Computed values

## LaSc2Ir2 (I4/mmm)
r²SCAN results
energy above the convex hull: 36 meV/atom
energy of cohesion: 6.12 eV atom⁻¹
density of states at the Fermi energy: 0.59 per eV per atom
bare electronic specific heat coefficient γ: 6.95 mJ/(mol K²)
volumetric mass density: 9.25 g/cm³
E_form (SOC): -0.867 eV atom⁻¹

## Ca1 Ru1 Sc2 (P4/mmm)
r²SCAN results
energy above the convex hull: 84 meV/atom
energy of cohesion: 4.40 eV atom⁻¹
density of states at the Fermi energy: 0.54 per eV per atom
bare electronic specific heat coefficient γ: 5.08 mJ/(mol K²)
volumetric mass density: 3.98 g/cm³

## Br8 Cs1 Cu2 Ni1 (C2/m)
r²SCAN+U+rVV10 results
energy above the convex hull: 130 meV/atom
density of states at the Fermi energy: 0.33 per eV per atom
bare electronic specific heat coefficient γ: 9.4 mJ/(mol K²)
volumetric mass density: 4.32 g/cm³

## amorphous WO3
r²SCAN+rVV10 results
remark: a learned potential made the glass; the cells have voids
vibrational entropy at room temperature: 2.60 k_B per atom
zero-point energy per atom: 75.7 meV/atom

## Pt2 Rh5 Ru2 (P-1)
r²SCAN results
energy above the convex hull: 24 meV/atom
energy of cohesion: 5.70 eV atom⁻¹
density of states at the Fermi energy: 1.12 per eV per atom
bare electronic specific heat coefficient γ: 23.85 mJ/(mol K²)
volumetric mass density: 14.59 g/cm³
E_form (SOC): -0.014 eV atom⁻¹

## ordered Zr0.25Ti0.75As (P3m1)
r²SCAN results
energy above the convex hull: 9 meV/atom
energy of cohesion: 5.02 eV atom⁻¹
density of states at the Fermi energy: 0.44 per eV per atom
bare electronic specific heat coefficient γ: 2.08 mJ/(mol K²)
volumetric mass density: 6.14 g/cm³

## Co3 Ga4 Hf2 (Fmmm)
r²SCAN results
energy above the convex hull: 113 meV/atom
energy of cohesion: 4.58 eV atom⁻¹
density of states at the Fermi energy: 0.53 per eV per atom
bare electronic specific heat coefficient γ: 11.34 mJ/(mol K²)
volumetric mass density: 10.34 g/cm³
E_form (SOC): -0.329 eV atom⁻¹

## Ni3 Pt2 Si2 (C2/m)
r²SCAN results
energy above the convex hull: 57 meV/atom
energy of cohesion: 5.47 eV atom⁻¹
density of states at the Fermi energy: 0.43 per eV per atom
bare electronic specific heat coefficient γ: 7.14 mJ/(mol K²)
volumetric mass density: 11.97 g/cm³
E_form (SOC): -0.508 eV atom⁻¹

## amorphous GeAsSbSe (atomic ratio Ge:As:Sb:Se = 12:17:27:44)
r²SCAN+rVV10 results
remark: a learned potential made the glass
vibrational entropy at room temperature: 5.10 k_B per atom
zero-point energy per atom: 24.6 meV/atom

## Ni3Sn2 with Au on 4 of 12 Ni sites
r²SCAN results
relative formation volume ΔV_f/V_elements: -10.86 %
heat of formation (ΔH_form): -0.2010 eV/atom
decomposition energy (compound minus competing phases): 0.0277 eV/atom

## Ag1 Sn2 (I4/mmm)
r²SCAN results
energy above the convex hull: 171 meV/atom
energy of cohesion: 2.96 eV atom⁻¹
density of states at the Fermi energy: 0.39 per eV per atom
bare electronic specific heat coefficient γ: 2.73 mJ/(mol K²)
volumetric mass density: 8.06 g/cm³
E_form (SOC): 0.176 eV atom⁻¹

## Au5 Ba1 Sn2 (Immm)
r²SCAN results
energy above the convex hull: 25 meV/atom
energy of cohesion: 3.61 eV atom⁻¹
density of states at the Fermi energy: 0.36 per eV per atom
bare electronic specific heat coefficient γ: 6.80 mJ/(mol K²)
volumetric mass density: 11.99 g/cm³
E_form (SOC): -0.395 eV atom⁻¹

## ilmenite-type potassium metaantimonate (KSbO3)
r²SCAN results
heat capacity C_v at 50 K: 17.5 J/(mol K)
heat capacity C_v at 100 K: 43.0 J/(mol K)
heat capacity C_v at 200 K: 77.0 J/(mol K)
heat capacity C_v at 298 K: 96.0 J/(mol K)
heat capacity C_v at 600 K: 116.0 J/(mol K)
heat capacity C_v at 1000 K: 121.5 J/(mol K)

## Ba1 Co1 Rh1 Sn2 (P4/nmm)
PBEsol+DMFT results
Sommerfeld coefficient γ: 14.850 mJ/(mol K²)

## Mn1 O7 Te1 V2 (P-1)
r²SCAN+U results
vibrational contribution to the entropy at 50 K: 13 J/(mol K)
vibrational contribution to the entropy at 100 K: 51 J/(mol K)
vibrational contribution to the entropy at 200 K: 135 J/(mol K)
vibrational contribution to the entropy at 298 K: 209 J/(mol K)
vibrational contribution to the entropy at 600 K: 371 J/(mol K)
vibrational contribution to the entropy at 1000 K: 504 J/(mol K)

## La5 Ni1 Sn2 (Pbam)
r²SCAN results
energy above the convex hull: 0.0 meV/atom
energy of cohesion: 4.50 eV atom⁻¹
density of states at the Fermi energy: 0.67 per eV per atom
bare electronic specific heat coefficient γ: 12.64 mJ/(mol K²)
volumetric mass density: 6.47 g/cm³
E_form (SOC): -0.649 eV atom⁻¹